DFT results

K2CN2 (potassium cyanamide) (#12), conduction electrons / r2SCAN+SOC / Seebeck coefficient at 600 K (doping 1e+18 per cm³) -539 μV/K / Seebeck coefficient at 600 K (doping 1e+19 per cm³) -342 μV/K / Seebeck coefficient at 600 K (doping 1e+20 per cm³) -159 μV/K / Seebeck coefficient at 600 K (doping 1e+21 per cm³) -44 μV/K
amorphous Y0.9Hf0.1O1.55 deposited on GaN / r2SCAN with hybrid band edges (remark: a learned potential made the glass) / hole barrier 1.183 eV
Ba3Zr2VO9 (barium zirconium vanadium oxide) (#12), 300 K / r2SCAN+U / median free path (heat carriers) 11 nm / median speed (heat carriers) 2.9 km/s / median lifetime (heat carriers) 5.2 ps
BiLi2SbSe4 (#10) / TASK / mean electron mass 0.26 electron masses